formula  theory  mean longitudinal polar phonon [meV]
majindeite (Mg2Mo3O8)  r2SCAN+U  74